Calculated properties

crystal & space group & method & result \\
\hline
Hg$_2$Ho & P6/mmm & DFT (r2SCAN) & elastic shear modulus 33.8 GPa; tensile modulus 88.5 GPa; transverse contraction ratio 0.31; density ρ 13.4 g cm⁻³; bulk modulus of elasticity 72.8 GPa; A^U 0.34 \\
Gd2(CN2)NI & Cmmm & DFT (r2SCAN) & elastic shear modulus 41.6 GPa; tensile modulus 107 GPa; transverse contraction ratio 0.29; density ρ 6.71 g cm⁻³; bulk modulus of elasticity 84.0 GPa; A^U 0.41 \\
IrCrGaO$_6$ & P4$_2$nm & r2SCAN+U & elastic shear modulus 108 GPa; tensile modulus 280 GPa; transverse contraction ratio 0.30; density ρ 7.49 g cm⁻³; bulk modulus of elasticity 232 GPa; A^U 1.7 \\
AgCu$_2$Pt & Cmmm & DFT (r2SCAN) & elastic shear modulus 54.1 GPa; tensile modulus 147 GPa; transverse contraction ratio 0.36; density ρ 12.9 g cm⁻³; bulk modulus of elasticity 172 GPa; A^U 3.0 \\
PbZn$_5$Nd$_2$ & Cmcm & DFT (r2SCAN) & elastic shear modulus 47.8 GPa; tensile modulus 118 GPa; transverse contraction ratio 0.23; density ρ 8.16 g cm⁻³; bulk modulus of elasticity 74.1 GPa; A^U 0.24 \\
Sc2NiPt9 & P4/mmm & DFT (r2SCAN) & elastic shear modulus 90.1 GPa; tensile modulus 238 GPa; transverse contraction ratio 0.32; density ρ 17.2 g cm⁻³; bulk modulus of elasticity 224 GPa; A^U 0.30 \\
MnNa$_2$SiO$_4$ & Pc & r2SCAN+U & elastic shear modulus 29.9 GPa; tensile modulus 79.6 GPa; transverse contraction ratio 0.33; density ρ 3.06 g cm⁻³; bulk modulus of elasticity 78.3 GPa; A^U 0.44 \\
Co$_4$Mn$_3$Ge & I4/mmm & DFT (r2SCAN) & elastic shear modulus 116 GPa; tensile modulus 293 GPa \\
EuSrH$_2$Cl$_2$ & P4mm & DFT (r2SCAN) & elastic shear modulus 27.5 GPa; tensile modulus 68.2 GPa; transverse contraction ratio 0.24; density ρ 4.53 g cm⁻³; bulk modulus of elasticity 43.7 GPa; A^U 0.25 \\
ordered Ge$_{0.75}$Si$_{0.25}$O$_2$ & P3$_2$21 & DFT (r2SCAN) & elastic shear modulus 31.0 GPa; tensile modulus 74.8 GPa; transverse contraction ratio 0.21; density ρ 3.88 g cm⁻³; bulk modulus of elasticity 41.4 GPa; A^U 0.52 \\
Zn$_9$AuRu$_2$ & P4/mmm & DFT (r2SCAN) & elastic shear modulus 47.3 GPa; tensile modulus 127 GPa; transverse contraction ratio 0.35; density ρ 9.82 g cm⁻³; bulk modulus of elasticity 139 GPa; A^U 1.4 \\
Ho3In5 & Cmcm & DFT (r2SCAN) & elastic shear modulus 27.9 GPa; tensile modulus 73.3 GPa; transverse contraction ratio 0.31; density ρ 8.79 g cm⁻³; bulk modulus of elasticity 65.2 GPa; A^U 0.36 \\
ZrTa4Nb & P-3m1 & DFT (r2SCAN) & elastic shear modulus 50.2 GPa; tensile modulus 137 GPa; transverse contraction ratio 0.37; density ρ 13.5 g cm⁻³; bulk modulus of elasticity 173 GPa; A^U 0.12 \\
Mo$_2$W$_3$Ta$_3$ & Immm & DFT (r2SCAN) & elastic shear modulus 108 GPa; tensile modulus 285 GPa; transverse contraction ratio 0.32; density ρ 16.2 g cm⁻³; bulk modulus of elasticity 264 GPa; A^U 0.21 \\
CeCaN$_2$ & R$\bar{3}$m & DFT (r2SCAN) & elastic shear modulus 72.2 GPa; tensile modulus 183 GPa; transverse contraction ratio 0.27; density ρ 5.51 g cm⁻³; bulk modulus of elasticity 131 GPa; A^U 0.34 \\
NiRhP & P4/nmm & DFT (r2SCAN) & elastic shear modulus 89.0 GPa; tensile modulus 237 GPa; transverse contraction ratio 0.33; density ρ 9.00 g cm⁻³; bulk modulus of elasticity 234 GPa; A^U 0.21 \\